{"compound": "CsLi2BS3", "space_group": "#62", "method": "r2SCAN", "magnetic moment [μB per formula unit]": 0.00}
{"compound": "BaSrPH", "space_group": "#14", "method": "r²SCAN+rVV10", "magnetic moment [μB per formula unit]": 0.00}
{"compound": "K2Sn3S6", "space_group": "#12", "method": "r²SCAN+rVV10", "magnetic moment [μB per formula unit]": 0.00}
{"compound": "KLuTa2O7", "space_group": "#119", "method": "HSE06", "magnetic moment [μB per formula unit]": 0.00}
{"compound": "K3Pd4Au11", "space_group": "#191", "method": "r2SCAN", "magnetic moment [μB per formula unit]": 0.00}
{"compound": "STAS (Sr3Al3TaSi2O14)", "method": "r²SCAN+rVV10", "magnetic moment [μB per formula unit]": 0.00}
{"compound": "ThSbSe", "space_group": "#129", "method": "r²SCAN+rVV10", "magnetic moment [μB per formula unit]": 0.00}
{"compound": "Na2NiGeO4", "space_group": "Pc", "method": "PBE+U", "remark": "another spin order may be lower", "magnetic moment [μB per formula unit]": 2.0}
{"compound": "Ti10Si3B17", "space_group": "#74", "method": "r2SCAN", "magnetic moment [μB per formula unit]": 0.00}
{"compound": "Hg2UO4", "space_group": "#166", "method": "r²SCAN+rVV10", "magnetic moment [μB per formula unit]": 0.00}
{"compound": "Hf2V3Si", "space_group": "#194", "method": "r2SCAN", "magnetic moment [μB per formula unit]": 1.07}
{"compound": "Ni3MoO6", "space_group": "#146", "method": "r²SCAN+U", "magnetic moment [μB per formula unit]": 0.00}
{"compound": "TlAlSiO4", "space_group": "P21/c", "method": "r²SCAN+rVV10", "magnetic moment [μB per formula unit]": 0.00}
{"compound": "Ag16O5", "space_group": "P-42m", "method": "r2SCAN", "magnetic moment [μB per formula unit]": 0.00}
{"compound": "Gd2Co3B6", "space_group": "#65", "method": "r2SCAN", "magnetic moment [μB per formula unit]": 0.00}
{"compound": "Hf4CN", "space_group": "#109", "method": "r2SCAN", "magnetic moment [μB per formula unit]": 0.00}
{"compound": "Fe2P", "space_group": "#140", "method": "HSE06", "remark": "another spin order may be lower", "magnetic moment [μB per formula unit]": 5.80}
{"compound": "VReBr6", "space_group": "#157", "method": "r²SCAN+U", "magnetic moment [μB per formula unit]": 0.00}
{"compound": "CrWO4", "space_group": "#2", "method": "PBEsol", "remark": "other calculations of this phase find no net moment", "magnetic moment [μB per formula unit]": 3.00}
{"compound": "Rb3CeF6", "space_group": "P21/c", "method": "r²SCAN+U", "magnetic moment [μB per formula unit]": 1.0}
{"compound": "Pt4B3", "space_group": "C2/m", "method": "r2SCAN", "magnetic moment [μB per formula unit]": 0.00}
{"compound": "SrMg30CoO32", "space_group": "#123", "method": "r²SCAN+U", "magnetic moment [μB per formula unit]": 3.00}
{"compound": "BiRh2CrO6", "space_group": "#146", "method": "r2SCAN", "remark": "another spin order may be lower", "magnetic moment [μB per formula unit]": 3.0}
{"compound": "FeIn(BO3)2", "space_group": "R-3", "method": "r²SCAN+U", "magnetic moment [μB per formula unit]": 0.00}